Simulation summary

- La<sub>4</sub>PdO<sub>7</sub> (C2/m): r2SCAN VB1–VB2 splitting 0.09 eV
- PbGe14Si (P3m1): PET-OMat-S (machine-learned potential) (remark: without LO-TO splitting) highest phonon wavenumber at q = 0 (without LO–TO splitting) 366 cm-1
- BaIr<sub>2</sub>Ga<sub>2</sub> (Fddd): r2SCAN (ρλ)_max (worst transport axis) 509 ×10⁻¹⁶ Ω m²
- Fe0.233Ni0.767B (Cmcm), random alloy: r2SCAN mixing enthalpy 3.9 meV per atom, enthalpic interaction parameter 0.043 eV per shared site, net magnetic spin moment μ<sub>spin</sub> 0.17 μ_B/atom, mass per unit volume 7.22 g/cc, relative volume deviation from Vegard's law -0.3 %
- Ti<sub>5</sub>Sn (P-62m): r2SCAN real relative permittivity (n² − k²) at 633 nm -1.8, optical dielectric constant (imaginary part, 633 nm) 22
- Sr<sub>2</sub>AuAsO<sub>6</sub> (C2/m), +0.75% biaxial strain in the (010) plane: MACE-MPA-0 (machine-learned potential) elastic strain energy 0.824 meV per atom, mean in-plane stress σ<sub>∥</sub> (positive = tensile) 1.264 GPa
- Hf2TaS4Se2 (P-3m1), Bi substituting for S (site 2 of 2), 1 in 16: optPBE-vdW N(E) within ~0.4 eV of E<sub>F</sub> 0.323 states/eV per atom
- fluorite-type PtAl<sub>2</sub>, neutral Pt-site vacancy (VPt), Pt-rich: r2SCAN formation energy 4.0 eV